Calculated properties

Q: What does DFT (r2SCAN) give for AgCuMn3 (P4/nmm)?
A: The crystal density is 7.59 g cm⁻³, the cohesive energy (E_coh) is 3.27 eV/atom and the D(EF) is 0.50 per eV per atom.